- Ni₄Cu₅ (I4/mmm): DFT-r2SCAN states at the Fermi level per eV per atom of its element (Ni 3d) 1.40, states at the Fermi level per eV per atom of its element (Cu 3d) 0.17
- Y₄In₅ (P6₃/mcm): DFT-r2SCAN states at the Fermi level per eV per atom of its element (Y 4d) 0.88, states at the Fermi level per eV per atom of its element (In 5s) 0.066, states at the Fermi level per eV per atom of its element (In 5p) 0.37
- MgPd2As (Pnma): DFT-r2SCAN states at the Fermi level per eV per atom of its element (Pd 4d) 0.21, states at the Fermi level per eV per atom of its element (As 4s) 0.026, states at the Fermi level per eV per atom of its element (As 4p) 0.38
- V₃Ni₂Rh₃ (Pmmm): DFT-r2SCAN states at the Fermi level per eV per atom of its element (V 3d) 0.97, states at the Fermi level per eV per atom of its element (Ni 3d) 0.50, states at the Fermi level per eV per atom of its element (Rh 4d) 0.52